Simulation summary

## Ga-doped PdGe(001)/Ge(111) interface (Ga on Ge site), 1.2×10¹⁴ per cm²
DFT (r2SCAN) results
remark: an idealized interface; this method failed its lab check
impurity energy at the interface relative to the Ge interior: -0.77 eV
segregation energy E_seg from the PdGe interior: -0.13 eV
solute partitioning energy from germanium into PdGe: -0.64 eV
change in n-type Schottky barrier height (doped − undoped): -0.01 eV